First-principles data

r2SCAN meta-GGA predicts that CaAu2Ge [Pnma] has a 5d orbital population per Au atom (occupied states) of 9.7, a mean energy of the filled gold 5d states measured from the Fermi level of -4.73 eV, a 4s orbital population per Ge atom (occupied states) of 1.7, a mean energy of the filled germanium 4s states measured from the Fermi level of -8.59 eV, a 4p orbital population per Ge atom (occupied states) of 3.4 and a mean energy of the filled germanium 4p states measured from the Fermi level of -3.16 eV.

r2SCAN+U shifted to the HSE06 gap gives lanthanum ferrite [P4mm] a refractive index at 589 nm (E ⊥ c) of 2.35 and a RI at 589 nm (along c) of 2.34.

r2SCAN meta-GGA predicts that Ti3Rh2Au3 [P-62m] has an elastic modulus c11 of 286 GPa, an elastic modulus c12 of 144 GPa, an elastic modulus c13 of 116 GPa, an elastic modulus c33 of 253 GPa and an elastic modulus c44 of 57.1 GPa.

r2SCAN meta-GGA predicts that CrMoNi8 [P4/m] has a lowest zone-center optical phonon frequency (negative if imaginary) of 158.2 cm^-1.

HSE06 hybrid DFT predicts that GeSn2Si [Cm] has a formation energy referenced to the Cmme phases of GeSi3 and GeSn3 of 70.81 meV atom⁻¹.

r2SCAN+U+rVV10 predicts that Rb2TiBr5 [Pmmm] has an electron band mass of 11.00 m0.

r2SCAN+rVV10 gives glassy Si35N40H25 (at.%, density 2.062 g/cm³) (remark: a learned potential made the glass) a constant-volume specific heat (harmonic approximation, 500 K) of 1.12 J g⁻¹ K⁻¹ and a constant-volume specific heat (harmonic approximation, 600 K) of 1.22 J g⁻¹ K⁻¹.

r2SCAN meta-GGA predicts that Th6Cd7 [Pbam] has an electronic density of states at the Fermi level N(EF) of 0.71 per eV per atom.

r2SCAN+rVV10 predicts that CaAgPuCl6 [P-31c] has a magnetic moment of 0.6 Bohr magnetons per atom.

r2SCAN meta-GGA predicts that LuTa3O9 [Pnma] (at 600 K) has a lattice thermal conductivity of 2.5 W/m·K, a κL (isotopically pure) of 2.5 W/m·K, a lattice thermal conductivity κL for 100 nm grains of 2.3 W/m·K, a phononic thermal diffusivity of 0.76 mm²/s, an isochoric heat capacity per unit volume of 3.32 MJ/(m³ K) and a heat-capacity-weighted anharmonic phonon linewidth as a percentage of frequency of 5.3.

r2SCAN+rVV10 with HSE06 band edges gives Fe at an interstitial site (Fe_i) in rhombohedral antimony telluride [R-3m] (remark: further charges may be stable) a (+/2+) thermodynamic transition level above the valence band edge of 0.10 eV, a (+/2+) thermodynamic transition level below the conduction band edge of 0.33 eV, a (0/+) thermodynamic transition level above the valence band edge of 0.38 eV and a (0/+) thermodynamic transition level below the conduction band edge of 0.06 eV.

r2SCAN meta-GGA predicts that ScZrAl2 [Pmmm] has an interband part of Im ε(ω) at a photon energy of 3 eV of 14 and an interband part of Im ε(ω) at a photon energy of 5 eV of 9.0.

HSE06 hybrid DFT gives a two-dimensional structure of GeBiTe3 [P2_1/m] (1L) a theoretical E_gap of 0.0 eV.

SevenNet-0 (machine-learned potential) predicts that Sc4TaTiCo6 [I4/mmm] has a formation energy from the elements of -0.4 eV/atom.

r2SCAN+rVV10 gives Immm K2PtS2(011)/F-43m ZnS(110) a work of interfacial separation of 0.351 J/m^2, a minimum interfacial distance of 2.43 Å and an interface dipole Δ of -1.82 eV.

r2SCAN meta-GGA predicts that LaAu6In [Pmm2] has a ρ × λ (worst axis) of 20.4 ×10⁻¹⁶ Ω m².

r2SCAN+rVV10 gives glassy 24.2La2O3·41HfO2·34.8ZrO2 (remark: a learned potential made the glass) a constant-volume specific heat (harmonic approximation, 500 K) of 0.381 J g⁻¹ K⁻¹ and a constant-volume specific heat (harmonic approximation, 600 K) of 0.391 J g⁻¹ K⁻¹.

r2SCAN+rVV10 gives cubic perovskite rubidium niobate (110) a surface energy per unit area of 1.0 J/m^2.

r2SCAN+rVV10 gives CsSc2Br6 [C2/m] a theoretical E_gap of 0.8 eV.

r2SCAN+U+rVV10 gives MnSn3Br8 [R-3m] an electron DOS mass mde of 1.2 m0, a NC (300 K) of 3.3e+19 per cm³, an energy offset of the next same-spin conduction band of 0.28 eV, a mh of 2.4 m0, a hole DOS effective mass of 5.3 m0 and an effective density of states at the valence band edge at 300 K of 3.1e+20 per cm³.

r2SCAN + SOC gives mobile holes (h⁺) in Rb3VO(CO3)(O2)2 [Cm] (remark: The holes are so heavy that they may hop rather than move in bands, which the calculation assumes) a peak thermoelectric power factor per relaxation time at 300 K of 2.4 ×10¹⁰ W/(m K² s), a peak thermoelectric power factor per relaxation time at 600 K of 1.5 ×10¹⁰ W/(m K² s) and a peak thermoelectric power factor per relaxation time at 900 K of 1.1 ×10¹⁰ W/(m K² s).

r2SCAN+U+rVV10 predicts that NaFe3Br9 [Cc] has a Curie-Weiss temperature θCW of -148 K.

r2SCAN meta-GGA predicts that NiPdTe [Pnma] (remark: metallic, and in good metals electrons carry most of the heat) has an electron thermal conductivity ke at 300 K (WF law) of 26 W/m·K, a bulk modulus divided by modulus of rigidity of 3.18, a longitudinal elastic wave velocity (vl) of 4.34 km s⁻¹, a transverse sound velocity of 2.05 km s⁻¹, a mean acoustic wave velocity of 2.30 km s⁻¹, a Debye characteristic temperature of 269 K and a glass limit of κ_lat of 0.72 W/m·K.

r2SCAN+rVV10 with HSE06 band edges predicts that As substituting for Se (AsSe) in tetraindium triselenide [Pnnm] (Wyckoff position 4g (0.35, 0.1, 0), chemical potential limit giving the lowest defect formation energy) has a formation energy with the Fermi level at midgap of 0.54 eV.